Calculated properties

Calculations on Ti$_5$Pt (space group #65) with MACE-MPA-0 (machine-learned potential) yield a volume of the conventional unit cell (12 atoms) of 196.3 Å³. With MACE-MPA-0 (machine-learned potential), we obtain for SrSbAsO$_6$ (space group #162) a unit cell volume (18 atoms) of 253.0 Å³.